## HgIn2Se4 (I-4)
r2SCAN+rVV10 results
net moment: 0.0 μB per atom

## Sr5Mn5O13 (P4/m)
v2-sregTM results
remark: not the ground state
net moment: 0.8 μB per atom

## Co<sub>3</sub>Al<sub>2</sub>Si<sub>3</sub> (No. 2)
r2SCAN results
net moment: 0.1 μB per atom

## Na<sub>2</sub>TiF<sub>6</sub> (No. 150)
HSE06 results
net moment: 0.0 μB per atom

## β-YbBO<sub>3</sub>
r2SCAN results
net moment: 0.2 μB per atom

## Li<sub>3</sub>Fe<sub>2</sub>TiO<sub>6</sub> (No. 2)
r2SCAN+U results
net moment: 0.0 μB per atom

## Cs<sub>4</sub>SiI<sub>3</sub> (No. 217)
SCAN results
net moment: 0.0 μB per atom

## Zr<sub>11</sub>Al<sub>7</sub> (No. 162)
PBEsol results
net moment: 0.0 μB per atom

## Co2Pt3Ni2 (Cm)
r2SCAN results
net moment: 0.9 μB per atom

## ScCrV2O6 (P1)
r2SCAN+U results
net moment: 0.0 μB per atom

## Po<sub>2</sub>Te (No. 164)
rev-vdW-DF2 results
net moment: 0.0 μB per atom

## RaBaCuScO<sub>3</sub>Te (No. 129)
r2SCAN+rVV10 results
net moment: 0.0 μB per atom

## Sc<sub>8</sub>N<sub>7</sub> (No. 225)
r2SCAN results
net moment: 0.0 μB per atom

## C<sub>16</sub>H<sub>16</sub>CoN<sub>2</sub>O<sub>4</sub> (No. 2)
r2SCAN+rVV10 results
net moment: 0.0 μB per atom

## Ta<sub>5</sub>Ga<sub>3</sub>C (No. 193)
r2SCAN results
net moment: 0.0 μB per atom

## MnBPb (No. 11), spins parallel
AM05 results
net moment: 0.7 μB per atom